We ran DFT-HSE06 on triclinic Ag3Cr(NH3)6(CN)6·2H2O [P-1, No. 2] and found that its calculated smallest valence-to-conduction band separation at the same k-point is 4.29 eV.
When rhombohedral ordered Mg0.5Hg0.5Br [R-3m, No. 166] is calculated with DFT-HSE06, the calculated smallest valence-to-conduction band separation at the same k-point is 3.07 eV, the calculated Eg^SOC is 2.50 eV and the calculated lowest direct energy gap with spin–orbit effects is 2.97 eV.